Computed values

According to r²SCAN, Mo2Co3Rh3 in Pm has a unit-cell volume (8 atoms) of 103.8 Å³.